DFT results

Na$_{2}$Mg$_{5}$Sn$_{3}$ [I4/mmm, #139] by PET-OMAD-S (machine-learned potential) -> conventional cell volume 507.5 Å³, number of formula units Z 2
AgAlClBr$_{3}$ [P1, #1] by PET-OMat-S (machine-learned potential) -> volume of the conventional unit cell (6 atoms) 213.9 Å³
Sr2Pd3ZnSi4 [P-4m2] by r²SCAN -> volume of the unit cell (10 atoms) 185.5 Å³, volume per atom 18.55 Å³
rhombohedral TiF3 [R-3c] by MS2 -> cell volume V (hexagonal axes, 24 atoms) 360.5 Å³
In$_{4}$Al$_{2}$As$_{3}$Sb$_{3}$ [P3m1, #156] by GGA-PBEsol -> unit cell volume (Z = 1) 352.9 Å³
Ba$_{3}$SrS$_{4}$ [P4/mmm, #123] by r²SCAN+rVV10 -> unit cell volume (8 atoms) 251.1 Å³, volume per atom 31.39 Å³
Ta$_{2}$SnO$_{6}$ [C2/m, #12] by r²SCAN -> cell volume 260.7 Å³, number of atoms in the cell 18
AuGaTe [P21/c] by r²SCAN+rVV10 -> unit-cell volume (Z = 4) 299.8 Å³, volume per atom 24.98 Å³
W$_{4}$B [Cmcm, #63] by r²SCAN -> conventional cell volume (20 atoms) 274.0 Å³
In5P2Sb3 [R3m] by PET-OMat-S (machine-learned potential) -> volume of the conventional unit cell (hexagonal axes) 971.0 Å³, number of formula units Z 3
Ca$_{3}$Zr$_{2}$O$_{7}$ [Cmcm, #63] by r²SCAN+rVV10 -> conventional cell volume 649.9 Å³, number of formula units Z 4
Cd$_{4}$SiS$_{6}$ [Cc, #9] by PET-OMat-S (machine-learned potential) -> volume of the unit cell 1068 Å³, number of atoms in the cell 44
Sn$_{6}$SSe$_{4}$Te [P3m1, #156] by PET-OMat-S (machine-learned potential) -> unit-cell volume (Z = 1) 339.5 Å³, volume per atom 28.29 Å³
alpha-cristobalite silica [P4$_{1}$2$_{1}$2, #92] by BKS (force field) -> volume of the conventional unit cell (12 atoms) 158.1 Å³
Th2MoTc2CoSi4 [Ibam] by r²SCAN -> conventional cell volume (40 atoms) 698.0 Å³, volume per atom 17.45 Å³
BaRhAl$_{2}$ [R$\bar{3}$m, #166] by r²SCAN -> conventional cell volume (hexagonal axes, 12 atoms) 296.3 Å³
LaRuCoSi$_{2}$ [I$\bar{4}$m2, #119] by PET-OMat-S (machine-learned potential) -> conventional cell volume 170.7 Å³, number of formula units Z 2
Ti5Ir4Al [P4/mmm] by r²SCAN-L -> unit cell volume (10 atoms) 152.6 Å³, volume per atom 15.26 Å³
FrRaSiPN4 [Cmc21] by r²SCAN+D4 -> cell volume V 548.2 Å³, number of atoms in the cell 32
MgZrAu$_{6}$ [C2/m, #12] by r²SCAN -> unit-cell volume 285.1 Å³, number of formula units Z 2, volume per atom 17.82 Å³
Sc$_{2}$InAlN$_{4}$ [R$\bar{3}$m, #166] by r²SCAN -> unit-cell volume (hexagonal axes) 263.4 Å³, number of atoms in the cell 24
Be$_{3}$ZnSe$_{3}$Te [Pm, #6] by HISS -> cell volume 157.7 Å³, number of formula units Z 1
monoclinic Cs3EuP2S8 [P2_1] by r²SCAN+rVV10 -> volume of the unit cell 800.0 Å³, number of formula units Z 2
Sn$_{2}$SiGeO$_{8}$ [I$\bar{4}$, #82] by GGA-PBE -> unit-cell volume 251.4 Å³, number of formula units Z 2
HfTaSe [P4/nmm, #129] by r²SCAN+D4 -> unit cell volume (6 atoms) 121.0 Å³
Cr$_{16}$CoNi [C2/m, #12] by r²SCAN (remark: doubtful) -> unit cell volume 407.6 Å³, number of atoms in the cell 36
Mn$_{4}$Ni$_{15}$In [P4/mmm, #123] by r²SCAN -> cell volume V 229.4 Å³, number of formula units Z 1
AgCu$_{3}$Al$_{3}$ [R3m, #160] by GGA-PBEsol -> volume of the unit cell (hexagonal axes, Z = 3) 296.4 Å³, volume per atom 14.12 Å³
In$_{2}$GaAlP$_{4}$ [I$\bar{4}$, #82] by GGA-PBEsol -> cell volume V 362.3 Å³, number of formula units Z 2
LaWO4 [C2/c] by r²SCAN -> volume of the conventional unit cell 327.2 Å³, number of atoms in the cell 24
Ga$_{3}$B$_{2}$As$_{4}$Sb [Cm, #8] by r²SCAN -> conventional cell volume (20 atoms) 396.5 Å³
Cu$_{2}$SeP [R$\bar{3}$m, #166] by GGA-PBEsol -> cell volume (hexagonal axes, 12 atoms) 177.8 Å³